rhombohedral TlMo(PO₄)₃ [R-3, rhombohedral]
functional: r²SCAN
density: 3.97 g/cm³
energy above competing phases: 15 meV/atom
cohesive energy: 5.08 eV/atom

ReRh3Be16Al4 [P-43m]
functional: r²SCAN
density: 5.42 g/cm³
energy above competing phases: 3 meV/atom
cohesive energy: 4.62 eV/atom
states at Fermi level: 0.24 per eV per atom

rhombohedral Ho₂Sc [R-3m, rhombohedral]
functional: r²SCAN
density: 7.08 g/cm³
states at Fermi level: 0.79 per eV per atom

Sr2PbZr3O9 [Pnma]
functional: r²SCAN
density: 6.30 g/cm³
energy above competing phases: 12 meV/atom
cohesive energy: 6.57 eV/atom

rhombohedral ScZr₂N₂ [R-3m, rhombohedral]
functional: r2SCAN+rVV10
density: 5.96 g/cm³
energy above competing phases: 58 meV/atom
cohesive energy: 6.85 eV/atom
states at Fermi level: 0.46 per eV per atom

orthorhombic AuTa₃O₈ [Ibam, orthorhombic]
functional: r²SCAN
density: 10.78 g/cm³
energy above competing phases: 135 meV/atom
cohesive energy: 6.75 eV/atom

MgAu2O4 [C2/c]
functional: r²SCAN
density: 9.59 g/cm³
energy above competing phases: -19 meV/atom
cohesive energy: 3.82 eV/atom

orthorhombic LiGdHfO₄ [Pbcm, orthorhombic]
functional: r²SCAN
density: 7.39 g/cm³
energy above competing phases: 59 meV/atom
cohesive energy: 6.72 eV/atom

tetragonal VSi₄C₅ [I-4, tetragonal]
functional: GGA-PBEsol
density: 3.49 g/cm³
energy above competing phases: 299 meV/atom
states at Fermi level: 0.36 per eV per atom

triclinic KFeH₄P₄O₁₄ [P-1, triclinic]
functional: r2SCAN+U+rVV10
density: 2.76 g/cm³
energy above competing phases: -14 meV/atom

tetragonal IrIn₅ [I4/mcm, tetragonal]
functional: r2SCAN+rVV10
density: 9.53 g/cm³
energy above competing phases: 16 meV/atom
cohesive energy: 3.65 eV/atom
states at Fermi level: 0.41 per eV per atom

Si4O7Te [P-62c]
functional: r²SCAN
density: 2.34 g/cm³
energy above competing phases: 65 meV/atom
cohesive energy: 5.99 eV/atom

orthorhombic FeAs₂O [Pmc2₁, orthorhombic]
functional: r2SCAN+rVV10
remark: elastically unstable
density: 4.83 g/cm³

amorphous As₄₆Se₅₄
functional: r2SCAN+rVV10
remark: a learned potential made the glass
density: 4.43 g/cm³

orthorhombic ZrMo₂N₄ [Pbcm, orthorhombic]
functional: r²SCAN
density: 7.13 g/cm³
energy above competing phases: -168 meV/atom
cohesive energy: 6.30 eV/atom

tetragonal WBO₄ [I4₁/amd, tetragonal]
functional: r2SCAN+U
density: 8.05 g/cm³
energy above competing phases: 27 meV/atom

rhombohedral Ni₁₂AlO₂₆ [R-3, rhombohedral]
functional: r²SCAN
density: 4.84 g/cm³
cohesive energy: 4.40 eV/atom
states at Fermi level: 0.34 per eV per atom

monoclinic PtTiF₄ [P2₁/m, monoclinic]
functional: r2SCAN+U
density: 5.75 g/cm³
energy above competing phases: 80 meV/atom
states at Fermi level: 0.24 per eV per atom

L21 Mn₂TiSi
functional: r²SCAN
density: 6.49 g/cm³
energy above competing phases: 90 meV/atom
cohesive energy: 4.36 eV/atom
states at Fermi level: 0.64 per eV per atom

trigonal BaScO₆I [P312, trigonal]
functional: GGA-PBEsol
density: 4.787 g/cm³
mean distance to the nearest neighbour: 2.007 Å
lattice constant a: 5.381 Å
lattice constant c: 5.606 Å
mean distance from the Sc site to its 6 nearest neighbours: 2.108 Å

Hf20Zr6CoC27 [Fm-3m]
functional: r²SCAN
density: 11.08 g/cm³
energy above competing phases: 68 meV/atom
cohesive energy: 7.84 eV/atom
states at Fermi level: 0.14 per eV per atom

orthorhombic PtGaSi₂ [Cmcm, orthorhombic]
functional: r²SCAN
density: 6.96 g/cm³
energy above competing phases: 183 meV/atom
cohesive energy: 4.71 eV/atom
states at Fermi level: 0.30 per eV per atom

orthorhombic Pt₃In₂As₄ [Pca2₁, orthorhombic], no spin
functional: r2SCAN+rVV10
density: 10.79 g/cm³

orthorhombic Ta₂S [Pbcm, orthorhombic]
functional: r²SCAN
density: 12.41 g/cm³
energy above competing phases: 27 meV/atom
cohesive energy: 7.00 eV/atom
states at Fermi level: 0.33 per eV per atom

orthorhombic ZnGa₂Sn [Cmcm, orthorhombic]
functional: r²SCAN
density: 6.76 g/cm³

triclinic RuN₃F₂ [P-1, triclinic]
functional: r2SCAN+rVV10
density: 3.38 g/cm³
energy above competing phases: -62 meV/atom
cohesive energy: 4.72 eV/atom

tetragonal ScSnSbO₆ [P4₂nm, tetragonal]
functional: r²SCAN
density: 5.91 g/cm³
energy above competing phases: 0 meV/atom
cohesive energy: 5.31 eV/atom

amorphous As₄₁Ge₁₀Se₄₉
functional: a learned potential
density: 4.242 g/cm³
number density: 33.316 atoms/nm³
mean coordination: 2.621

amorphous Al₀.₃₉Hf₀.₃₇Mg₀.₂₄O₁.₅₆₅
functional: r2SCAN+rVV10
remark: a learned potential made the glass
density: 6.114 g/cm³
Young's modulus: 159 GPa
mean coordination of the cations: 5.41
mean bond length: 1.998 Å
formation energy: -3.37 eV/atom

monoclinic AgIn₂AsSe₂ [Cc, monoclinic]
functional: r²SCAN
density: 5.58 g/cm³
energy above competing phases: 17 meV/atom
cohesive energy: 3.07 eV/atom

amorphous Al₀.₅₇Si₀.₂₃Mg₀.₂O₁.₅₁₅
functional: r2SCAN+rVV10
remark: a learned potential made the glass
density: 2.90 g/cm³

amorphous Si₀.₅₂Na₀.₃₁Ti₀.₁₇O₁.₅₃₅
functional: r2SCAN+rVV10
remark: a learned potential made the glass
density: 2.551 g/cm³
Young's modulus: 54.482 GPa
mean coordination of the cations: 4.575
mean bond length: 1.969 Å
formation energy: -2.888 eV/atom